PBE run on GdAu3Al7 in R-3c, No. 167 (remark: other calculations of this phase find no net moment) finished: total magnetic moment per formula unit = 6.99 μB
MS0 run on GdNiSb2 in P4/nmm, No. 129 (remark: other calculations of this phase find no net moment) finished: total spin moment = 7.15 μB/formula unit